Calculated properties

cubic Ir7Sn [Fm-3m] by DFT (PBEsol) -> cell volume 467.7 Å³, number of formula units Z 4